{"compound": "Ge3 Mn2 Si1", "space_group": "Amm2, #38", "method": "r²SCAN", "remark": "not the ground state; doubtful: the cell isn't fully relaxed", "unit-cell volume [Å³]": 157.2, "number of formula units Z": 2, "volume per atom [Å³]": 13.10}